PtLa<sub>3</sub>Te<sub>2</sub> (I4/mmm, #139) by GGA-PBEsol → frequency of the lowest Γ-point optical mode (negative values denote imaginary frequencies) 41.10 cm-1
YLa<sub>2</sub>Mg (P4mm, #99) by SevenNet-l3i5 (machine-learned potential) → frequency of the lowest Γ-point optical mode (negative values denote imaginary frequencies) 35.14 cm-1